| Compound | Space group | Method | Remark | Highest zone-center phonon [cm⁻¹] |
|---|---|---|---|---|
| TiMoC | P3m1 | PET-OMat-S (machine-learned potential) | without LO-TO splitting | 680 |
| LiAu(OH)2 | Ibam | r2SCAN+D4 | without LO-TO splitting | 3699 |